Computed values

Task: estimate the HSE result for Be on Ga's site next to interstitial Li in wurtzite GaN (P63mc).
Answer: binding energy (positive if they attract) (Fermi level at the valence band's top) 0.46 eV, binding energy (positive if they attract) (Fermi level at mid-gap) 0.87 eV, binding energy (positive if they attract) (Fermi level at the conduction band's bottom) 0.87 eV and binding energy (positive if they attract) (between neutral defects) 3.66 eV

Q: What does HSE give for Mg on Si's site next to N on O's site in α-quartz SiO2 (P3221) (remark: Mg_Si–N_O(-3) may not be converged; Mg_Si–N_O can rearrange into a lower defect)?
A: The binding energy (positive if they attract) (Mg_Si(-2) + N_O(-1) → Mg_Si–N_O(-3)) is -2.06 eV.

Q: What does HSE give for an As(Te)-Ga(Cd) pair in sphalerite-type cadmium telluride?
A: The binding energy (positive if they attract) (Fermi level at mid-gap) is 0.64 eV, the binding energy (positive if they attract) (Fermi level at the conduction band's bottom) is 0.64 eV and the binding energy (positive if they attract) (between neutral defects) is 2.00 eV.

Task: estimate the HSE result for a Zr(Hf)-Li(i) pair in baddeleyite-type hafnium oxide (remark: some electrons of Zr_Hf–Li_i(-1) may be the host's own; some electrons of Li_i(-1) may be the host's own).
Answer: binding energy (positive if they attract) (Fermi level at the conduction band's bottom) 0.22 eV

Q: What does HSE give for an O(N)-v(N) pair in β-silicon nitride (P6_3/m, hexagonal) (remark: the host may rearrange around O_N(0))?
A: The binding energy (positive if they attract) (between neutral defects) is 2.68 eV.

Q: What does HSE give for a Ge(Ga)-v(Ga) pair in β-gallium oxide (remark: the host may rearrange around Ge_Ga–v_Ga(+1); v_Ga(+2) can rearrange into a lower defect; the host may rearrange around v_Ga(+2); v_Ga can rearrange into a lower defect)?
A: The binding energy (positive if they attract) (Fermi level at the host's own trapped hole's level) is -1.56 eV.

Q: What does PBE0 give for a Li(Al)-Y(Al) pair in wurtzite aluminum nitride (P6_3mc, hexagonal) (remark: the host may rearrange around Li_Al–Y_Al(+2))?
A: The binding energy (positive if they attract) (Li_Al(+1) + Y_Al(+1) → Li_Al–Y_Al(+2)) is 0.93 eV.

Task: estimate the HSE result for C on P's site next to Si on In's site in zinc-blende InP (F-43m).
Answer: binding energy (positive if they attract) (Fermi level at the valence band's top) 0.54 eV, binding energy (positive if they attract) (Fermi level at mid-gap) 0.54 eV, binding energy (positive if they attract) (Fermi level at the conduction band's bottom) 0.54 eV and binding energy (positive if they attract) (between neutral defects) 1.89 eV

Q: What does HSE give for Zr on Al's site next to interstitial H in α-Al2O3 (R-3c)?
A: The binding energy (positive if they attract) (Zr_Al(+1) + H_i(+1) → Zr_Al–H_i(+2)) is -0.24 eV, the binding energy (positive if they attract) (Zr_Al(+1) + H_i(-1) → Zr_Al–H_i(0)) is 2.22 eV, the binding energy (positive if they attract) (Zr_Al(0) + H_i(-1) → Zr_Al–H_i(-1)) is 1.38 eV and the binding energy (positive if they attract) (Zr_Al(-1) + H_i(-1) → Zr_Al–H_i(-2)) is 0.75 eV.

Task: estimate the HSE result for a F(O)-Li(Zn) pair in IGZO (P2/m, monoclinic) (ordered alloy).
Answer: binding energy (positive if they attract) (F_O(+1) + Li_Zn(+1) → F_O–Li_Zn(+2)) 0.10 eV, binding energy (positive if they attract) (F_O(+1) + Li_Zn(0) → F_O–Li_Zn(+1)) 0.24 eV and binding energy (positive if they attract) (F_O(+1) + Li_Zn(-1) → F_O–Li_Zn(0)) 0.67 eV

Q: What does PBE0 give for an In(Sn)-N(O) pair in rutile tin dioxide (P4_2/mnm, tetragonal) (remark: N_O(+4) may not be converged; the host may rearrange around N_O(+4))?
A: The binding energy (positive if they attract) (In_Sn(-1) + N_O(+4) → In_Sn–N_O(+3)) is 2.68 eV.

Q: What does HSE give for a Si(In)-v(In) pair in bixbyite indium oxide (remark: the host may rearrange around Si_In–v_In(+3); v_In(+2) can rearrange into a lower defect; the host may rearrange around v_In(+2))?
A: The binding energy (positive if they attract) (Fermi level at the host's own trapped hole's level) is 0.83 eV.

Task: estimate the r²SCAN result for S on C's site next to a vacancy of C in C (Fd-3m).
Answer: binding energy (positive if they attract) (S_C(+1) + v_C(-1) → S_C–v_C(0)) 9.15 eV, binding energy (positive if they attract) (S_C(0) + v_C(-1) → S_C–v_C(-1)) 9.40 eV and binding energy (positive if they attract) (S_C(0) + v_C(-2) → S_C–v_C(-2)) 9.61 eV

Q: What does r²SCAN give for a C(As)-C(As) pair in CuAu-I ordered InGaAs2 (ordered alloy)?
A: The binding energy (positive if they attract) (C_As(-1) + C_As(-1) → C_As–C_As(-2)) is -0.31 eV.

Task: estimate the PBE0 result for a Sc(Zr)-Si(Zr) pair in monoclinic zirconia (P2_1/c, monoclinic).
Answer: binding energy (positive if they attract) (Sc_Zr(-1) + Si_Zr(+1) → Sc_Zr–Si_Zr(0)) 0.38 eV and binding energy (positive if they attract) (Sc_Zr(-1) + Si_Zr(0) → Sc_Zr–Si_Zr(-1)) 0.26 eV

Task: estimate the r²SCAN result for Cl on Te's site next to N on Te's site in ZnTe (F-43m) (remark: the host may rearrange around Cl_Te–N_Te(-2); the host may rearrange around Cl_Te(-1)).
Answer: binding energy (positive if they attract) (Cl_Te(-1) + N_Te(-1) → Cl_Te–N_Te(-2)) 0.03 eV